compound  space group  system  theory  remark  ΔE_sub [eV]
rhombohedral Th3N4  #166  La_Th (4-fold site), 1 in every 21 substituted  HSE  doubtful: it includes the strain energy of another functional's geometry  2.45